[the study of a defect in DD-RSH-CAM (with r2SCAN's lattice and size correction)] Ba3Sr4O7 in Immm, substitutional Ne impurity at the Sr site: DD-RSH-CAM acceptor transition level of the defect relative to the valence band maximum = 1.34 eV, deepest defect level from the nearest band edge (DD-RSH-CAM) = 1.70 eV